First-principles data

formula	symmetry	theory	log moment slope with log volume	hydrostatic bulk modulus [GPa]
SrBi2ScO6	R3	r2SCAN	-0.08	108
CoRuRh4	Pmmm	r2SCAN	2.44	263
VFe3Ga	Cmcm	r2SCAN	1.24	147
ZrCr2Al5	I4/mmm	r2SCAN	0.88	107
AgMnSe2	R3m	r2SCAN	0.53	60.5
CeCoSi	P4/nmm	r2SCAN	0.86	71.2
CoNi2Zn	P4/mmm	r2SCAN	0.67	185
W2CoIr5	Amm2	r2SCAN	2.11	346
MnCu3	Pm-3m	r2SCAN	0.35	136
Mn7O12	Im-3	r2SCAN+U	0.46	206
CsCl-type GdAu	-	r2SCAN	0.03	88.9
Hf4Fe7Ge6	Im-3m	r2SCAN	1.97	130